Within r²SCAN with HSE06 band edges, O vacancy in CaHfTi2O7 in P-1 (site 2i at 0.07 0.22 0.79) (remark: further charges may be stable) is found to have a FWHM at 300 K of the luminescence from hole capture by a centre of charge +1 of 0.47 eV.
Co2VO3(PO4) in Cm was studied in r²SCAN+U, where its μ_0M_s equals 0.56 T.
Within r²SCAN+rVV10 with HSE06 band edges, I4/mmm TiAl3(001) on I-42d AgInTe2(110) (remark: this method failed a lab check: a barrier's change between two metals on one substrate) is found to have an E$_{c}$ − E$_{F}$ at the interface of 0.0451 eV and an E$_{F}$ − E$_{v}$ at the interface of 0.752 eV.
Electrons in ZnGa2Te3S in P1 was studied in r²SCAN with spin–orbit coupling, where its maximum power factor per unit relaxation time (PF/τ) at 300 K equals 7.2 ×10¹⁰ W/(m K² s), its maximum power factor per unit relaxation time (PF/τ) at 600 K equals 25 ×10¹⁰ W/(m K² s) and its maximum power factor per unit relaxation time (PF/τ) at 900 K equals 45 ×10¹⁰ W/(m K² s).
Within r2SCAN meta-GGA, fluorite CaF$_{2}$ is found to have a dE_g/dP of 67.0 meV/GPa, a calculated volume deformation potential of the band gap a$_{V}$ of -6.01 eV, a calculated volume deformation potential of the minimum direct band gap of -6.19 eV and a K of 89.7 GPa. When it is measured, the bulk modulus is 86.4 GPa (fluorite, isotropic polycrystalline average).
Within r2SCAN meta-GGA, CsBr$_{2}$F$_{11}$ in I4/mcm, tetragonal is found to have a hole eff. mass (ab plane) of 16 m_e and a hole effective mass along the c axis of 10 m_e.
GdTiNbO$_{6}$ in Pna2$_{1}$, orthorhombic was studied in r2SCAN meta-GGA, where its maximum local magnetic moment equals 6.86 Bohr magnetons, its μ_0M_s equals 0.00 T and its ferromagnetic stabilization energy relative to the lowest competing magnetic order equals -1.3 meV per magnetic atom.
N-type conduction in CaO$_{2}$ in I4/mmm, tetragonal was studied in r²SCAN with spin–orbit coupling, where its Seebeck coefficient (1e+18 cm⁻³ doping, 900 K) equals -852 μV/K, its Seebeck coefficient (1e+19 cm⁻³ doping, 900 K) equals -654 μV/K, its Seebeck coefficient (1e+20 cm⁻³ doping, 900 K) equals -456 μV/K and its Seebeck coefficient (1e+21 cm⁻³ doping, 900 K) equals -268 μV/K.
Within HSE06 hybrid DFT, F on the Te site ($\mathrm{F_{Te}}$) in wurtzite MgTe in P6$_{3}$mc, hexagonal is found to have an E(1−/1+) - E$_{VBM}$ of 2.55 eV and an E$_{CBM}$ - E(1−/1+) of 0.82 eV.
Within MACE-MPA-0 (machine-learned potential), BaTlO$_{6}$I in P312, trigonal is found to have a modulus of rigidity (Hill average) of 24.09 GPa, a Young's modulus (Voigt–Reuss–Hill average) of 64.41 GPa, an elastic constant C$_{11}$ of 130.5 GPa, an elastic constant C$_{12}$ of 81.66 GPa, an elastic constant C$_{13}$ of 31.01 GPa and an elastic constant C$_{33}$ of 82.72 GPa.
CoIrCl$_{6}$ in P1, triclinic was studied in r²SCAN+U+rVV10, where its Co-site V$_{zz}$ equals 9.13 ×10²¹ V/m², its asymmetry parameter of the electric field gradient at Co equals 0.28, its magnitude of the Co quadrupole coupling constant equals 92.8 MHz and its highest Co NQR frequency equals 19.7 MHz.
Within r²SCAN+rVV10, Ga$_{4}$BiAs$_{3}$ in P$\bar{4}$3m, cubic is found to have an arithmetic mean of the phonon frequencies of 163 cm⁻¹, a first-moment Debye temperature of 313 K, a maximum phonon gap of 0 cm⁻¹, a zero-point vibrational energy of 30.3 meV/atom and a specific heat c$_{v}$ at 298 K of 0.263 kJ/(kg K).
Li4PdSnO6 in C2 was studied in r2SCAN meta-GGA, where its bulk modulus equals 105 GPa.
Within r²SCAN+U, Sr6BiFe(BO3)6 in R-3 is found to have an elastic modulus c$_{15}$ of 6.4 GPa.
Within r2SCAN meta-GGA, Sr$_{3}$Pd$_{3}$Sb in Cmcm, orthorhombic is found to have a L* value of 73, a CIELAB a* (+ red, − green) of 0.00, a b* value of 2 and a C* of 2.
Within r²SCAN+rVV10 shifted to the HSE06 gap, Na$_{4}$Tm$_{3}$ScTe$_{8}$ in R$\bar{3}$m, rhombohedral is found to have a refractive index for 589 nm light polarised normal to the c axis of 3.16 and a n (E ∥ c, λ = 589 nm) of 2.77.